Calculated properties

| Compound | Symmetry | Method | Result |
|---|---|---|---|
| Br$_{5}$Mn$_{2}$PbSeTl | P2$_{1}$/m | r²SCAN+U+rVV10 | largest atomic magnetic moment 4.52 Bohr magnetons; μ$_{0M}$ 0.00 T; E(lowest non-FM order) − E(FM) -1 meV per magnetic atom |
| Ge$_{3}$RhRu$_{2}$ | P2$_{1}$2$_{1}$2$_{1}$ | r²SCAN | largest atomic magnetic moment 0.36 Bohr magnetons; μ$_{0M}$ 0.13 T; magnitude of the spin polarization at the Fermi level 82 %; E(lowest non-FM order) − E(FM) 6 meV per magnetic atom |